According to r²SCAN-L, MgAl (Pmmm, #47) has a cell volume of 36.83 Å³ and a number of formula units Z of 1. At the BEEF-vdW level, Al2In2P3As (P3m1) shows a cell volume of 195.2 Å³ and a number of formula units Z of 1. According to DFT-r2SCAN, GeS₂O₆ (P2₁/c, #14) has a cell volume of 234.4 Å³ and a number of formula units Z of 2. According to DFT-r2SCAN, Ba₂SrCa (Pmmm, #47) has a unit cell volume of 225.0 Å³, a number of formula units Z of 1 and a volume per atom of 56.26 Å³. At the PET-OMAD-S+D3(BJ) (machine-learned potential) level, Ag₂In₂Se₃Te (C2, #5) shows a cell volume V (16 atoms) of 442.1 Å³ and a volume per atom of 27.63 Å³. At the DFT-r2SCAN level, HfNbSn (I4/mmm, #139) shows a unit cell volume of 250.1 Å³ and a number of atoms in the cell of 12. At the PBE+D3(BJ) level, ScB7N8 (Pmm2) shows a unit cell volume (16 atoms) of 154.9 Å³. According to DFT-PBEsol, ordered ZnSe₀.₂Te₀.₈ (Imm2, #44) has a cell volume (20 atoms) of 531.8 Å³.